Crystal, Symmetry, Case, Functional, Remark, Result
O2 S3 Sb2 Sr2, C2/m, -, DFT-r2SCAN, has imaginary modes, wavenumber of the most imaginary phonon mode -99 cm⁻¹; largest phonon frequency in the Brillouin zone 660 cm⁻¹; highest longitudinal-optic mode frequency at the Brillouin zone centre 660 cm⁻¹
Ba1 Ge1 Rh1, P21/c, -, DFT-r2SCAN, -, average QTAIM atomic volume of Ba 29.1 Å³; average QTAIM atomic volume of Rh 25.6 Å³; average QTAIM atomic volume of Ge 26.2 Å³
Ag1 La2 O6 Pd1, P-1, -, DFT-r2SCAN, -, hole effective mass at 12° from [111] 0.79 m0; hole effective mass at 14° from [11−1] 1.2 m0; hole effective mass at 5° from [1−10] 19 m0
Au1 Cs1 Mg1 S1 Se1, C2/m, -, DFT (LDA), doubtful: it includes the strain energy of another functional's geometry, mixing enthalpy with respect to Cmme CsMgAuS2 and Cmme CsMgAuSe2 2.873 meV/atom
Co1 In1 Ru4, Pm, -, MACE-MPA-0 (machine-learned potential), without LO-TO splitting, highest Γ-point phonon frequency 235 cm⁻¹
C3 Si7, Cm, +1.6% biaxial strain in the (001) plane, DFT-PBEsol, -, atomic volume 13.7 Å³ per atom
beta-manganous sulfide, F-43m, -, "hybrid HSE06, quasi-harmonic to first order", -, HSE06 direction-averaged linear CTE at 300 K 3.5 ppm/°C; mean linear thermal expansion coefficient from 300 to 1000 K calculated with HSE06 4.3 ppm/°C; mode-averaged Gruneisen parameter ⟨γ⟩ from HSE06 at T = 300 K 0.36; (∂P/∂T)_V at 300 K (HSE06) 0.62 MPa/K
Co3 H4 Mn1, Pm-3m, -, DFT-r2SCAN, -, Mn magnetic moment 2.84 Bohr magnetons; Co magnetic moment 1.35 Bohr magnetons
Al3 Cu1 Ir2 Y3, P-62m, -, DFT-PBEsol, -, minimum optical phonon frequency ω_min at the Γ point (imaginary modes negative) 80.20 cm⁻¹; ab-plane electron-phonon resistivity at 300 K 55.79 uOhm cm; c-axis ρe-ph at 300 K 22.06 uOhm cm; e-ph coupling constant 0.432; average distance an electron travels between collisions at 300 K 5.490 nm
Ba2Bi2S5, C2/m, -, DFT-PBEsol, -, calculated lowest direct band-gap energy E_dir 1.387 eV
Au1 La1 Pd1, Cmcm, -, DFT-r2SCAN, -, ΔHf -0.86 eV/atom
Ir1 N3 Sr3, P63/m, -, DFT-r2SCAN, -, "resistivity × MFP, worst axis 120 ×10⁻¹⁶ Ω m²; spin polarisation of the current -25 %"
anhydrous calcium sulfate, P6222, negative charge carriers (e⁻), r2SCAN + spin-orbit coupling, -, 300 K Seebeck coefficient when doped to 1e+18 carriers per cubic centimeter -437 μV/K; 300 K Seebeck coefficient when doped to 1e+19 carriers per cubic centimeter -244 μV/K; 300 K Seebeck coefficient when doped to 1e+20 carriers per cubic centimeter -87 μV/K; 300 K Seebeck coefficient when doped to 1e+21 carriers per cubic centimeter -21 μV/K
Cu1 Sc2 Zr1, P4/mmm, -, DFT-r2SCAN, -, average QTAIM atomic volume of Sc 13.3 Å³; average QTAIM atomic volume of Zr 31.2 Å³; average QTAIM atomic volume of Cu 23.9 Å³
4H-Ge, P63/mmc, +2.4% biaxial strain in the (11-20) plane, DFT-PBEsol, -, minimum optical phonon frequency ω_min at the Γ point (imaginary modes negative) 47.37 cm⁻¹
RaMnP2O7, P-1, -, r2SCAN+U, -, magnetization M 0.00 μB/atom